Calculated properties

[r2SCAN+rVV10] BaB2S4 (space group R-3c) (remark: elastically unstable): elastic constant (C11) = 68.9 GPa, elastic constant (C12) = 37.7 GPa, elastic constant (C13) = 14.6 GPa, elastic constant (C33) = 20.7 GPa, elastic constant (C44) = -0.7 GPa, elastic constant (C14) = 2.1 GPa
[HSE] Si3N4, Be migration by the interstitial mechanism, β-phase, charge +2 (remark: this method missed its lab check): migration barrier (along [0 0 1]) = 0.42 eV
[HSE06+BSE] ZnMgSr2P2F2 (space group #11), 2 + 2 superlattice: median energy of the optical transitions = 4.832 eV
[HSE] TiMg2GeO6 (space group #146): formation energy = -2.62 eV per atom
[HSE06+SOC] AuCsTe (space group #51), negative charge carriers (e⁻): highest power factor over relaxation time (300 K) = 3.4 ×10¹⁰ W/(m K² s), highest power factor over relaxation time (600 K) = 9.1 ×10¹⁰ W/(m K² s), highest power factor over relaxation time (900 K) = 16 ×10¹⁰ W/(m K² s)
[r²SCAN] Nb2Hf2Ba3KO12 (space group #115): shear modulus = 106 GPa, Young's modulus = 265 GPa
[HSE] Mg3Cr2F12 (space group P21/c): calculated least direct gap = 5.55 eV
[r2SCAN+U] MoInTl2F6 (space group #59): nearest neighbours (Mo–F) = 2.04 Å, nearest neighbours (In–F) = 2.32 Å, nearest neighbours (Tl–F) = 2.65 Å
[r²SCAN] ZnNaHP2O7 (space group #2), at 300 K: lattice thermal conductivity within one 100 nm grain (a) = 1.4 W/(m K), lattice thermal conductivity within one 100 nm grain (b) = 1.7 W/(m K), lattice thermal conductivity within one 100 nm grain (c) = 1.3 W/(m K)
[r²SCAN] R-Nb2O5 (space group C2/m), +5.4% shear strain between [010] and [001] (remark: doubtful: two programs disagree under PBEsol): mean distance to the nearest neighbour = 1.852 Å, shortest distance from O to its first shell of neighbours = 1.774 Å
[r²SCAN] CuY2RbS4 (space group #63): field gradient Vzz (Cu) = -2.83 ×10²¹ V/m², field gradient's asymmetry (Cu) = 0.68, quadrupole coupling size (Cu) = 15.1 MHz, highest NQR line (Cu) = 8.09 MHz
[r²SCAN] AuZr2HfN (space group #123): field gradient's asymmetry (Hf) = 0.00, field gradient Vzz (Zr) = -13.8 ×10²¹ V/m², field gradient's asymmetry (Zr) = 0.07
[r2SCAN+rVV10] La2SrAs2 (space group #127): density = 5.92 g/cm³
[r²SCAN] LiTlPu2S4 (space group Cmcm): formation energy = -1.72 eV per atom
[r²SCAN] MgEu2Si2O7 (space group #113), at 600 K: lattice thermal conductivity (a) = 1.6 W/(m K), lattice thermal conductivity (b) = 1.6 W/(m K), lattice thermal conductivity (c) = 0.91 W/(m K)
[PBEsol+SOC] Ni2Fe2CoMn (space group #10), on the lattice of MnCoPt2Ni2: magnetic moment = 1.93 μB per atom
[r2SCAN+U+rVV10] CuBa2O2I (space group #11): bulk modulus = 33 GPa
[r2SCAN+rVV10] UCuKSe4 (space group #11): calculated band gap = 0.00 eV
[HSE] HfSiO4 (space group I41/amd), Al on Si's site next to Ti on Hf's site: transition level above valence band (+2/+1) = 0.10 eV, transition level below conduction band (+2/+1) = 7.14 eV, transition level above valence band (+1/0) = 0.30 eV, transition level below conduction band (+1/0) = 6.94 eV, transition level above valence band (0/-1) = 0.70 eV, transition level below conduction band (0/-1) = 6.54 eV
[r2SCAN+rVV10] Na(110) on NbC(001) (rock salt structure): work of separation = 1.01 J/m², work of adhesion (at most twice the metal's surface energy) = 0.53 J/m², contact angle = 0 degrees, spacing = 2.54 Å
[r2SCAN+rVV10 with HSE06 band edges] P-3m1 TiTe2 (0001)/Fm-3m NaH (100) interface (remark: this method failed a lab check: a barrier's change between two metals on one substrate): electron barrier = 4.38 eV, hole barrier = 0.513 eV
[r²SCAN] Sn8Ga3In3 (space group #71), tin-119 Mössbauer spectra: mean isomer shift against CaSnO3 or SnO2 = 2.72 mm/s
[r2SCAN+rVV10] SnAu4BaSb2 (space group #123): states at the Fermi level per eV per atom of its element (Ba 5d) = 0.34, states at the Fermi level per eV per atom of its element (Au 5d) = 0.094, states at the Fermi level per eV per atom of its element (Sn 5s) = 0.076, states at the Fermi level per eV per atom of its element (Sn 5p) = 0.54, states at the Fermi level per eV per atom of its element (Sb 5s) = 0.041, states at the Fermi level per eV per atom of its element (Sb 5p) = 0.29
[r2SCAN+rVV10] VAlTe2O8 (space group #14): shear modulus = 39.6 GPa, Young's modulus = 95.8 GPa, Poisson ratio = 0.21, density = 5.04 g/cm³, hydrostatic bulk modulus = 49.1 GPa, universal anisotropy index = 0.96
[r2SCAN shifted to the HSE06 gap] Ag10Ge4O13 (space group #2): calculated onset above band gap = 0.45 eV, onset of direct absorption at 10 per μm = 2.97 eV, direct absorption at 589 nm = 4.3 per μm, efficiency of an ideal solar cell 0.5 μm thick by direct absorption = 21.3 %
[r²SCAN] In2CuBaGe (space group #107): colour CIELAB (L*) = 80, colour CIELAB (a*) = 0.00, colour CIELAB (b*) = -2, colour CIELAB (C*) = 2
[r²SCAN] Cr2GaRbO8 (space group #12): mean phonon frequency (Rb) = 73 cm-1, mean phonon frequency (Ga) = 217 cm-1, mean phonon frequency (Cr) = 456 cm-1, mean phonon frequency (O) = 449 cm-1
[r²SCAN] rutile SnO2, carbon at the oxygen position (C_O) (remark: C_O(+6) may not be converged; C_O(+4) may not be converged; the host may rearrange around C_O(+4); the host may rearrange around C_O(+6)): transition level above valence band (+6/+4) = 0.16 eV
[r²SCAN] Mg2Cu6P5 (space group I4/mmm): mean Bader basin volume (Mg) = 6.3 Å³, mean Bader basin volume (Cu) = 12.5 Å³, mean Bader basin volume (P) = 19.6 Å³
[r2SCAN with hybrid band edges] amorphous La0.6Si0.4O1.03N0.44 on GaN (remark: a learned potential made the glass; this method failed a lab check: barrier for electrons): electron barrier = 1.692 eV
[r²SCAN] Zn4Au3PdBa2 (space group #115): density = 9.22 g/cm³
[r²SCAN] VHfLa2N5 (space group #36): electron density of states mass = 0.69 m_e, effective density of conduction states at 300 K = 1.4e+19 per cm³, distance to the next conduction band = 0.57 eV, hole mass = 1.1 m_e, hole density of states mass = 1.1 m_e, effective density of valence states at 300 K = 2.9e+19 per cm³